1. CeNiAs (P6<sub>3</sub>/mmc): HSE06 volume of the unit cell (6 atoms) 118.8 Å³, volume per atom 19.80 Å³
2. Ba<sub>3</sub>Gd<sub>2</sub>Se<sub>6</sub> (I4/mmm): PBEsol cell volume 734.5 Å³, number of formula units Z 2, volume per atom 33.39 Å³
3. Rb<sub>2</sub>SiBrI<sub>5</sub> (I4mm): CHGNet 0.3.0 (machine-learned potential) unit cell volume (18 atoms) 735.1 Å³
4. LuFe<sub>4</sub>B (P6/mmm): r²SCAN conventional cell volume (Z = 2) 152.8 Å³
5. RuCo<sub>4</sub>Ni<sub>3</sub> (Pmm2): r²SCAN (remark: doubtful) cell volume 89.17 Å³, number of formula units Z 1, volume per atom 11.15 Å³
6. SnPb<sub>3</sub>S<sub>3</sub>Se (R3m): PBEsol conventional cell volume (hexagonal axes, Z = 3) 620.2 Å³
7. TiV<sub>3</sub> (P4/nmm): MEAM (force field) unit cell volume 117.5 Å³, number of atoms in the cell 8
8. Zr<sub>3</sub>NbTi<sub>2</sub>Ge<sub>4</sub> (Amm2): PET-MAD-S 1.6 (machine-learned potential) unit cell volume 357.7 Å³, number of formula units Z 2
9. Pb<sub>4</sub>CdTe<sub>2</sub>Se<sub>3</sub> (Cm): LDA unit-cell volume 565.8 Å³, number of atoms in the cell 20
10. Ti4ZnSnN2 (P-6m2): PET-OMAD-S (machine-learned potential) conventional cell volume 106.6 Å³, number of atoms in the cell 8
11. UNi<sub>2</sub>P<sub>2</sub> (I4/mmm): PBEsol cell volume V (Z = 2) 135.5 Å³
12. Na<sub>6</sub>ZnGe<sub>2</sub> (C2/m): PET-OMAD-S (machine-learned potential) unit cell volume (Z = 2) 445.7 Å³
13. Sr2HfS4 (Pbam): PET-OMat-S (machine-learned potential) unit cell volume 353.3 Å³, number of formula units Z 2, volume per atom 25.23 Å³
14. TaGa (P4/mmm): PBEsol unit-cell volume (Z = 1) 32.42 Å³
15. 3R-MoSe2 (R3m): rev-vdW-DF2 unit cell volume (hexagonal axes, 9 atoms) 184.4 Å³, volume per atom 20.49 Å³
16. YZrCu4Si4 (P4/mmm): r²SCAN unit-cell volume 148.9 Å³, number of atoms in the cell 10
17. Ca<sub>6</sub>Si<sub>2</sub>NF (Fm-3m): PET-MAD-S 1.6 (machine-learned potential) cell volume 863.6 Å³, number of atoms in the cell 40
18. YbHg<sub>2</sub>P<sub>2</sub> (P-3m1): MACE-MPA-0 (machine-learned potential) cell volume (Z = 1) 114.0 Å³
19. BaSrLa<sub>2</sub>Au<sub>8</sub> (Immm): HSE06 cell volume V 628.4 Å³, number of atoms in the cell 24
20. NbMo<sub>5</sub>PtIr (Pmm2): r²SCAN cell volume (Z = 1) 125.6 Å³
21. KPdIn (F-43m): CHGNet 0.3.0 (machine-learned potential) cell volume V 339.8 Å³, number of formula units Z 4
22. Sc2HfSe4 (Cmmm): r2SCAN+rVV10 unit-cell volume (14 atoms) 310.0 Å³, volume per atom 22.14 Å³
23. In<sub>5</sub>GaP<sub>6</sub> (P3m1): PBEsol cell volume 294.4 Å³, number of atoms in the cell 12, volume per atom 24.53 Å³
24. BaAgBiSe<sub>3</sub> (P2<sub>1</sub>/m): r2SCAN+rVV10 unit cell volume 343.1 Å³, number of atoms in the cell 12
25. AgAu<sub>3</sub>Sb (C2/c): PET-OMat-S (machine-learned potential) unit cell volume 389.0 Å³, number of atoms in the cell 20, volume per atom 19.45 Å³
26. LaSeCl (Pnma): PBEsol cell volume (Z = 4) 291.5 Å³
27. Ge<sub>3</sub>Si (P2<sub>1</sub>/m): PET-OMat-S+D3(BJ) (machine-learned potential) unit cell volume 354.5 Å³, number of formula units Z 4
28. lanthanum fluorosulfide (LaSF) (R-3m): r²SCAN unit cell volume (hexagonal axes) 418.7 Å³, number of formula units Z 6
29. CdZnS<sub>2</sub> (P3m1): PBEsol cell volume V 261.9 Å³, number of formula units Z 3, volume per atom 21.82 Å³
30. SnCl3 (C2): r2SCAN+rVV10 unit cell volume 464.8 Å³, number of formula units Z 4
31. D022-Mn<sub>3</sub>Ge: r²SCAN volume of the unit cell 110.7 Å³, number of formula units Z 2
32. C<sub>9</sub>H<sub>13</sub>CuN<sub>4</sub>S<sub>4</sub> (P-1): r2SCAN+rVV10 cell volume 670.8 Å³, number of formula units Z 2